Simulation summary

Compound	Symmetry	Functional	Result
monoclinic CaPdF5	C2/c, #15	DFT (r2SCAN)	me*[010] 1.4 m0; mn* at 7° to the bc-plane normal 5.5 m0; effective electron mass at 7° to the c direction 9.2 m0
weberite-type Na2MgGaF7	-	DFT (r2SCAN)	me*[010] 0.57 m0; electron effective mass along a 0.58 m0; electron effective mass me* along the c direction 0.59 m0
monoclinic TlYFeCl6	C2, #5	r2SCAN+U+rVV10	electron effective mass along an axis tilted 15 degrees from [101] 5.4 m0; electron effective mass along an axis tilted 14 degrees from [10−1] 25 m0
triclinic GdTa3O9	P-1, #2	DFT (r2SCAN)	electron effective mass along an axis tilted 3 degrees from [1−11] 0.46 m0; electron effective mass along a direction 15° from [100] 0.49 m0; electron effective mass along an axis tilted 21 degrees from [011] 5.6 m0
Na3MoF7	Cm	r2SCAN+U	mn* at 3° to the bc-plane normal 6.0 m0; me*[010] 9.7 m0; effective electron mass at 3° to the c direction 22 m0
NaLiLa2Ti4O12	P1	DFT (r2SCAN)	mn* at 5° to the bc-plane normal 0.67 m0; conduction-band effective mass at 5° to the b direction 0.68 m0
triclinic CoC2O4·4H2O	P-1, #2	r2SCAN+U+rVV10	effective electron mass at 17° to the c direction 3.1 m0; conduction-band effective mass 17° off the ac-plane normal 4.2 m0; electron effective mass along a direction 15° from [100] 29 m0
rhombohedral KLuS2 (potassium lutetium sulfide)	R-3m, #166	DFT (r2SCAN)	electron effective mass in the ab plane 0.47 m0; electron effective mass me* along the c direction 0.73 m0
monoclinic Ag2WTe4O12	C2/c, #15	DFT (r2SCAN)	me* (⊥ ab) 2.4 m0; me*[010] 3.2 m0; electron effective mass along a 6.6 m0
hexagonal ErHPo	P-6m2, #187	DFT (r2SCAN)	electron effective mass in the ab plane 0.43 m0; electron effective mass me* along the c direction 0.26 m0
rhombohedral SrThN2	R-3m, #166	DFT (r2SCAN)	electron effective mass in the ab plane 0.47 m0; electron effective mass me* along the c direction 0.43 m0
RbAg2PS4	I-42m	DFT (r2SCAN)	electron effective mass in the ab plane 0.25 m0; electron effective mass me* along the c direction 0.33 m0